BeMg3STe3 in #160; PBEsol; min. optical phonon freq. at Γ (imag. as negative): 56.61 cm⁻¹; direction-averaged optical dielectric constant: 5.911; orientationally averaged refractive index in the long-wavelength limit: 2.431